Computed values

| Formula | Symmetry | Case | Functional | Cleavage energy E_cl [J/m^2] |
|---|---|---|---|---|
| InGaSSe | Cm | nanosheet, 1 layer | PET-OMAD-S+D3(BJ) (machine-learned potential) | 0.46 |
| Ge2CO2 | I-4m2 | sheet, 3 layers | PBE+D3(BJ) | 0.38 |
| WSeTe | P63mc | sheet, 2 layers | PET-OMAD-S+D3(BJ) (machine-learned potential) | 1.06 |
| CdI2-type iron(II) iodide | - | nanosheet, 1 layer | LDA | 0.22 |
| Hf2ZrSe3Te3 | Cm | nanosheet, 2 layers | optB88-vdW | 0.39 |
| SnCuO2 | P4mm | nanosheet, 1 layer | LDA | 0.39 |
| In2GaSe2S | Cm | sheet, 2 layers | PBE+D3(BJ) | 0.30 |
| Mo2ReS3Se3 | Cm | nanosheet, 1 layer | PBE+D3(BJ) | 0.58 |